DFT results

ordered In₀.₂₅Ga₀.₇₅P₀.₂₅Sb₀.₇₅ (Amm2) / r2SCAN meta-GGA / distance from antimony to the furthest atom in its first coordination sphere: 2.812 Å